Calculated properties

monoclinic Sr$_4$PBr$_5$ (C2/m) was studied in r2SCAN+rVV10, where its ΔE$_{hull}$ equals 19 meV per atom, its cohesive energy equals 4.04 eV atom⁻¹ and its mass density equals 3.73 g/cm3. Within DFT (r2SCAN), tetragonal In$_4$MgCa$_3$ (110) (P4/mmm) (t$_{film}$ = 5.3 Å) is found to have a theoretical electronic band gap of 0.00 eV. Within GW (G₀W₀@r2SCAN), Ta3NbO10 (Cm) (+1.6% biaxial strain in the (001) plane, other dimensions held) is found to have a theoretical electronic band gap of 3.08 eV. Within r2SCAN+rVV10, Pmn21 Cu2HgSiSe4(010) on C2/c MgGeO3(11-1) is found to have a work of separation of 0.57 J/m2, a d$_{min}$ (film–substrate) of 2.17 Å and an interface dipole (ID) of 0.41 eV. Within r2SCAN+U, monoclinic VZrCa$_2$O$_6$ (P2$_1$/c) is found to have a hole effective mass along a direction 20° from [101] of 5.2 m0, a hole effective mass along a direction 15° from [10−1] of 7.2 m0 and a m$_h$* (∥ b) of 8.8 m0. trigonal MoW$_2$Se$_4$S$_2$ (P3m1) was studied in r2SCAN and r2SCAN+rVV10, where its maximum Pockels coefficient r$_{max}$ equals 0.87 pm/V, its (n³r)_max equals 10.8 pm/V and its maximum electro-optic figure of merit n³r/ε (ε along the field) equals 2.01 pm/V. Within r2SCAN+rVV10, triclinic NbS$_2$ICl (P-1) is found to have a conduction-band mass along the layers of 0.99 m0, a m*$_{DOS}$ (electrons) of 1.6 m0, a CB effective density of states at 300 K of 5.1e+19 cm⁻³, a spacing of the two lowest CBs of 0.57 eV, a m$_h$* of 3.7 m0 and a m$_h$* (∥ layers) of 3.3 m0. Within r2SCAN+rVV10, a cubic KZnF$_3$ (110)/orthorhombic Rh$_2$S$_3$ (100) stack is found to have a work of separation of 0.72 J/m2, a d$_{min}$ (film–substrate) of 2.16 Å and an interface dipole (ID) of -0.33 eV. cubic PbNaCs$_2$F$_6$ (Fm-3m) was studied in DFT (r2SCAN), where its theoretical electronic band gap equals 0.39 eV. Within r2SCAN+U and HSE06, monoclinic TiFeO$_3$ (Cc) (remark: signs depend on the cell's orientation) is found to have a piezoelectric matrix element d$_{11}$ (strain-charge form) of 11.2 pC/N, a piezoelectric matrix element d$_{12}$ (strain-charge form) of -8.8 pC/N, a piezoelectric matrix element d$_{13}$ (strain-charge form) of -0.8 pC/N, a piezoelectric matrix element d$_{15}$ (strain-charge form) of 42.0 pC/N, a piezoelectric matrix element d$_{24}$ (strain-charge form) of 38.4 pC/N and a piezoelectric matrix element d$_{26}$ (strain-charge form) of -12.7 pC/N. Sr3Al2N4 (Pnna) was studied in DFT (r2SCAN), where its net magnetic moment μ equals 0.00 μB/atom. Within HSE12s, trigonal Ta$_2$BaSe$_6$ (P-31m) is found to have a second-order elastic constant C$_{13}$ of 23.29 GPa, a second-order elastic constant C$_{33}$ of 30.43 GPa, a second-order elastic constant C$_{44}$ of 9.59 GPa, a Poisson's ratio from the Hill-averaged bulk and shear moduli of 0.367, a polycrystalline P-wave velocity of 2.868 km s⁻¹ and a transverse acoustic velocity v$_T$ in polycrystalline form of 1.314 km s⁻¹. Within HSE06 with spin–orbit coupling, monoclinic InBiSeS$_2$ (P2$_1$/m) is found to have an intrinsic thermopower at 900 K with a scattering rate proportional to the density of states of -701 μV/K. CaAuIn (P-62m) was studied in DFT (r2SCAN), where its elastic stiffness C11 equals 99.4 GPa, its elastic stiffness C12 equals 43.7 GPa, its elastic stiffness C13 equals 56.5 GPa, its elastic stiffness C33 equals 65.7 GPa and its elastic stiffness C44 equals 34.5 GPa. YSeI (Pmmn) (-2% biaxial strain in the (001) plane) was studied in HSE06+BSE, where its ground-state direct-exciton binding energy equals 0.418 eV and its refractive index at 589 nm including excitonic effects equals 2.573. orthorhombic CuPtMg$_2$ (Pmmm) was studied in DFT (r2SCAN), where its DOS(E$_F$) equals 0.28 per eV per atom. K2ZnGeCl6 (#146) was studied in hybrid DFT (HSE06), where its lowest zone-center optical phonon frequency (negative if imaginary) equals 31.87 1/cm. Within HSE06 with spin–orbit coupling, holes in LiHgPO4 (#113) is found to have a Seebeck coefficient at 300 K and a carrier concentration of 1e+18 cm⁻³ of 704 μV/K, a Seebeck coefficient at 300 K and a carrier concentration of 1e+19 cm⁻³ of 506 μV/K, a Seebeck coefficient at 300 K and a carrier concentration of 1e+20 cm⁻³ of 310 μV/K and a Seebeck coefficient at 300 K and a carrier concentration of 1e+21 cm⁻³ of 128 μV/K. Within DFT (r2SCAN), trigonal VKTeO$_6$ (P-31c) is found to have an average volume per atom of 14.9 Å3/atom. Within r2SCAN+rVV10, monoclinic Ta$_2$RuO$_7$ (P2$_1$/c) is found to have an average volume per atom of 11.4 Å3/atom. Within PET-OMat-S (machine-learned potential), cubic AlAu$_2$Ce (Fm-3m) is found to have a lowest zone-center optical phonon frequency (negative if imaginary) of 62.80 1/cm. Within DFT (r2SCAN), orthorhombic Mn$_4$MgP$_2$ (Cmmm) is found to have an optical reflectivity R at 450 nm of 43 %, an optical reflectivity R at 550 nm of 46 %, an optical reflectivity R at 633 nm of 50 % and an optical reflectivity R at 650 nm of 49 %. Within PET-OMAD-S (machine-learned potential), monoclinic ordered Pb$_2$SnTe$_{1.5}$Se$_{1.5}$ (C2/m) is found to have a transverse acoustic velocity v$_T$ in polycrystalline form of 1.643 km s⁻¹ and a Θ$_D$ (elastic) of 175.6 K. orthorhombic IrRhNiNb (Pmmm) was studied in DFT (r2SCAN), where its bulk modulus B equals 272 GPa. The point defect Cr$_{Ta}$ in tetragonal TaGaSr$_2$O$_6$ (I4/m) was studied in hybrid DFT (HSE06), where its ε(0/1+) − E$_v$ equals 0.76 eV, its E$_c$ − ε(0/1+) equals 4.90 eV, its ε(1−/0) − E$_v$ equals 1.29 eV, its E$_c$ − ε(1−/0) equals 4.38 eV, its ε(2−/1−) − E$_v$ equals 2.18 eV and its E$_c$ − ε(2−/1−) equals 3.48 eV. Within DFT (r2SCAN), orthorhombic Pt$_5$Mn$_2$Ge (Pbam) is found to have a Mn 3d contribution to N(E$_F$) in states per eV per Mn atom of 0.084, a Pt 5d contribution to N(E$_F$) in states per eV per Pt atom of 0.11, a Ge 4s contribution to N(E$_F$) in states per eV per Ge atom of 0.028 and a Ge 4p contribution to N(E$_F$) in states per eV per Ge atom of 0.16. Al4PAs3 (P-4m2) was studied in GFN1-xTB (tight binding), where its lowest zone-center optical phonon frequency (negative if imaginary) equals 53.87 1/cm. Within PBEsol+DMFT, cubic MoCaF$_6$ (Fm-3m) is found to have a maximum long-time d-shell magnetic moment in the paramagnetic phase of 1.860 μ_B and a highest instantaneous on-site magnetic moment of the d electrons of 2.083 μ_B. Within DFT (r2SCAN), Zr5IrCu4 (P4/mmm) is found to have an elastic stiffness C11 of 168 GPa, an elastic stiffness C12 of 132 GPa, an elastic stiffness C13 of 115 GPa, an elastic stiffness C33 of 177 GPa, an elastic stiffness C44 of 48.8 GPa and an elastic stiffness C66 of 55.0 GPa. Within the Bethe-Salpeter equation (on r2SCAN's bands), orthorhombic NaTeF$_5$ (Pnma) is found to have an E$_b$^BSE (lowest singlet exciton) of 2.393 eV, a singlet–triplet energy gap ΔE$_{ST}$ of 1140.9 meV, a first bright exciton's oscillator strength in its most strongly absorbed polarisation of 5.1 per nm³, a total oscillator strength per unit volume of the lowest-energy bright exciton of 1.72 per nm³, an energy of the first non-dark singlet exciton relative to the lowest singlet of 0.000 meV and an energy separation from S$_1$ to the first bright excitonic state of 0.000 meV. Within hybrid DFT (HSE06), triclinic TcAcO$_4$F$_2$ (P1) is found to have a theoretical minimum direct band gap of 4.90 eV. trigonal CrCdKBr$_6$ (P312) (+1% biaxial (0001) strain at constant perpendicular cell length) was studied in PBEsol+DMFT, where its maximum long-time d-shell magnetic moment in the paramagnetic phase equals 3.166 μ_B and its highest instantaneous on-site magnetic moment of the d electrons equals 3.334 μ_B.